Computed values

ZrRu7 (space group Fm-3m) was studied in PBEsol+DMFT, where its coefficient of the T-linear term in the electronic heat capacity equals 25.920 mJ/(mol K²).

Nb2CrFe (space group Fm-3m) was studied in PBEsol+DMFT, where its coefficient of the T-linear term in the electronic heat capacity equals 8.808 mJ/(mol K²).

Sc3GaN2 (space group P6_3/mmc) (temperature: 300) was studied in self-consistent phonons (a learned potential corrected by r2SCAN, on DFT's structure as the potential relaxed it when warm), where its vibrational entropy at 300 K by SCPH in a potential corrected to r2SCAN equals 127.2 J/(mol K), its onset temperature of phonon stability (SCPH, ML potential corrected to r²SCAN) equals 0.0 K and its degree of anharmonicity σ at 300 K from SCPH with a machine-learned potential corrected to r2SCAN, neglecting zero-point vibrations equals 0.17.

VZn5Ag2 (space group I4/mmm) was studied in PBEsol+DMFT, where its coefficient of the T-linear term in the electronic heat capacity equals 22.208 mJ/(mol K²).

Ba6MgSi2 (space group Immm) was studied in r²SCAN, where its formation energy relative to the convex hull equals 52 meV atom⁻¹, its cohesive energy E_c equals 2.85 eV per atom, its density of states at the Fermi energy equals 0.34 per eV per atom, its γ_bare equals 7.29 mJ/(mol K²) and its density ρ equals 3.73 g/cm³.

Within r²SCAN, IrSn2 (space group Fm-3m) is found to have a formation energy relative to the convex hull of 0.0 meV atom⁻¹, a cohesive energy E_c of 4.85 eV per atom, a density of states at the Fermi energy of 0.40 per eV per atom, a γ_bare of 2.85 mJ/(mol K²), a density ρ of 11.06 g/cm³ and a SOC-corrected formation energy of -0.284 eV per atom.

CoNi5 (space group C2/m) ((001) biaxial strain, ε = -1%) was studied in PBEsol+DMFT, where its coefficient of the T-linear term in the electronic heat capacity equals 133.50 mJ/(mol K²).

Ca4GaP (space group P4/mmm) was studied in r²SCAN, where its formation energy relative to the convex hull equals 40 meV atom⁻¹, its cohesive energy E_c equals 3.16 eV per atom, its density of states at the Fermi energy equals 0.30 per eV per atom, its γ_bare equals 4.26 mJ/(mol K²) and its density ρ equals 2.43 g/cm³.

PtGa2 was studied in r²SCAN, where its reaction volume change ΔV/V_0 (elements → compound) equals -2.71 %, its formation enthalpy equals -182.34 kJ/mol, its reaction energy for formation from competing phases equals -12.48 kJ/mol, its E-modulus equals 66.700 GPa, its inverse volume compressibility equals 135.4 GPa and its modulus of rigidity (G) equals 23.5 GPa.

Fe5SiB2 (space group I4/mcm) was studied in r²SCAN, where its S_vib(50 K) equals 4.8 J/(mol K), its S_vib(100 K) equals 30.4 J/(mol K), its S_vib(200 K) equals 99.2 J/(mol K), its S_vib(298 K) equals 157.6 J/(mol K), its S_vib(600 K) equals 281.6 J/(mol K) and its S_vib(1000 K) equals 380.0 J/(mol K).

RhBi4 (space group Ia-3d) was studied in r2SCAN+rVV10, where its formation energy relative to the convex hull equals 5 meV atom⁻¹, its cohesive energy E_c equals 3.34 eV per atom, its density of states at the Fermi energy equals 0.27 per eV per atom, its γ_bare equals 3.20 mJ/(mol K²), its density ρ equals 11.05 g/cm³ and its SOC-corrected formation energy equals -0.094 eV per atom. When it is measured, the density is 11 g/cm³ (α, X-ray).

YAu2Zn3 (space group P6/mmm) (element: Zn) was studied in r2SCAN, harmonic, where its ω_upper/ω_lower of the lowest phonon gap (r2SCAN, 1 if none) equals 1.16, its zero-point vibrational energy (ZPVE) from the r2SCAN meta-GGA equals 21.5 meV atom⁻¹, its r2SCAN vibrational entropy at 298 K equals 257.4 J/(mol K), its centroid of the Zn-projected phonon DOS calculated with r2SCAN equals 131 1/cm, its r²SCAN average force constant of zinc equals 81 N/m and its 1D u_rms(Zn) at 0 K (r2SCAN) equals 0.0521 Å.

Sc4CuAl12 (space group Im-3m) was studied in r²SCAN, where its formation energy relative to the convex hull equals 57 meV atom⁻¹, its cohesive energy E_c equals 4.13 eV per atom, its density of states at the Fermi energy equals 0.35 per eV per atom, its γ_bare equals 13.9 mJ/(mol K²) and its density ρ equals 3.26 g/cm³.

Y8MgAg2 (space group C2/m) was studied in r²SCAN, where its formation energy relative to the convex hull equals 35 meV atom⁻¹, its cohesive energy E_c equals 3.78 eV per atom, its density of states at the Fermi energy equals 0.70 per eV per atom, its γ_bare equals 18.1 mJ/(mol K²) and its density ρ equals 4.95 g/cm³.

Within r²SCAN, MgAg2Zn (space group Imm2) is found to have a formation energy relative to the convex hull of 15 meV atom⁻¹, a cohesive energy E_c of 2.35 eV per atom, a density of states at the Fermi energy of 0.21 per eV per atom, a γ_bare of 2.04 mJ/(mol K²) and a density ρ of 7.62 g/cm³.

Within PBEsol+DMFT, HfVSn2S8 (space group P3m1) is found to have a coefficient of the T-linear term in the electronic heat capacity of 55.21 mJ/(mol K²).

Rh8Co (space group I4/mmm) (at 8 GPa) was studied in PBEsol+DMFT, where its coefficient of the T-linear term in the electronic heat capacity equals 38.610 mJ/(mol K²).

Within r²SCAN, TiCrMn (space group Imma) is found to have a formation energy relative to the convex hull of 68 meV atom⁻¹, a cohesive energy E_c of 3.81 eV per atom, a density of states at the Fermi energy of 0.55 per eV per atom, a γ_bare of 3.90 mJ/(mol K²) and a density ρ of 6.42 g/cm³.

ilmenite-type ZnTiO3 (space group R-3) was studied in r2SCAN, harmonic, where its ω_upper/ω_lower of the lowest phonon gap (r2SCAN, 1 if none) equals 1, its zero-point vibrational energy (ZPVE) from the r2SCAN meta-GGA equals 67.2 meV atom⁻¹ and its r2SCAN vibrational entropy at 298 K equals 91.5 J/(mol K). Experimentally, it has a standard entropy of 95 J/(mol K) (298 K).

Within r²SCAN, pseudowollastonite-type SrGeO3 (space group C2/c) is found to have a C_V at 50 K of 20.5 J/(mol K), a C_V at 100 K of 49.5 J/(mol K), a C_V at 200 K of 80.5 J/(mol K), a C_V at 298 K of 96.5 J/(mol K), a C_V at 600 K of 115.0 J/(mol K) and a C_V at 1000 K of 121.0 J/(mol K).

Within r²SCAN, Ba2PdSi3 (space group Fmmm) is found to have a formation energy relative to the convex hull of 0.0 meV atom⁻¹, a cohesive energy E_c of 4.34 eV per atom, a density of states at the Fermi energy of 0.58 per eV per atom, a γ_bare of 8.28 mJ/(mol K²) and a density ρ of 5.01 g/cm³.

Within r²SCAN, NiCu2Al2 (space group C2/c) is found to have a formation energy relative to the convex hull of 76 meV atom⁻¹, a cohesive energy E_c of 4.26 eV per atom, a density of states at the Fermi energy of 0.33 per eV per atom, a γ_bare of 3.85 mJ/(mol K²) and a density ρ of 6.53 g/cm³.

Within r2SCAN+rVV10, La3ZnN (space group R-3c) is found to have a formation energy relative to the convex hull of 0.0 meV atom⁻¹, a cohesive energy E_c of 4.65 eV per atom, a density of states at the Fermi energy of 0.27 per eV per atom, a γ_bare of 3.20 mJ/(mol K²) and a density ρ of 6.46 g/cm³.

In2SiTe5 (space group C222_1) was studied in PET-MAD, harmonic, on a structure that the potential relaxed and DFT didn't, where its MLIP ratio of the top to the bottom of the first phonon gap (1 if gapless) equals 1.11, its zero-point energy from a machine-learned potential equals 23.5 meV atom⁻¹ and its vibrational contribution to the entropy at T = 298 K (ML potential) equals 356.8 J/(mol K).

Within PET-OMAD-S (machine-learned potential), Sc4Sb3As (space group Pm-3m) (remark: doubtful: differences from other cells or methods may come from unequal k-meshes, smearings or other settings) is found to have a directionally averaged linear coefficient of thermal expansion (CTE) at 300 K of 10.98 ppm/K, a Grüneisen parameter at 300 K of 1.437, a constant-pressure heat capacity (Cp) at 300 K of 191.84 J/(mol K) and an entropy at 298.15 K of 279.92 J/(mol K).

amorphous titanium tellurium oxide (Te/(Ti+Te) = 0.15) was studied in r2SCAN+rVV10 (remark: a learned potential made the glass), where its vibrational entropy at 300 K equals 2.15 k_B per atom and its zero-point vibrational energy (ZPVE) equals 73.1 meV atom⁻¹.

Within PBEsol+DMFT, BaLaCuO4 (space group I4mm) is found to have a coefficient of the T-linear term in the electronic heat capacity of 5.915 mJ/(mol K²).

Within r2SCAN+rVV10, NbF4 (space group I4/mmm) is found to have a C_V at 50 K of 25.5 J/(mol K), a C_V at 100 K of 58.0 J/(mol K), a C_V at 200 K of 88.5 J/(mol K), a C_V at 298 K of 103.0 J/(mol K), a C_V at 600 K of 118.0 J/(mol K) and a C_V at 1000 K of 122.0 J/(mol K).

Within r2SCAN+rVV10, Y8NTe4Se3 (space group R-3m) is found to have a formation energy relative to the convex hull of 85 meV atom⁻¹, a cohesive energy E_c of 5.36 eV per atom, a density of states at the Fermi energy of 0.38 per eV per atom, a γ_bare of 14.2 mJ/(mol K²), a density ρ of 6.09 g/cm³ and a SOC-corrected formation energy of -1.749 eV per atom.

Sr2ScPt4Si3 (space group P-4m2) was studied in r²SCAN, where its formation energy relative to the convex hull equals 117 meV atom⁻¹, its cohesive energy E_c equals 5.47 eV per atom, its density of states at the Fermi energy equals 0.40 per eV per atom, its γ_bare equals 9.4 mJ/(mol K²), its density ρ equals 9.35 g/cm³ and its SOC-corrected formation energy equals -1.014 eV per atom.

a-SiMgOx (Si:Mg = 80:20) was studied in r2SCAN+rVV10 (remark: a learned potential made the glass), where its vibrational entropy at 300 K equals 1.73 k_B per atom and its zero-point vibrational energy (ZPVE) equals 100 meV atom⁻¹.

Within PBEsol+DMFT, NiV2Si2 (space group P4/mbm) is found to have a coefficient of the T-linear term in the electronic heat capacity of 11.580 mJ/(mol K²).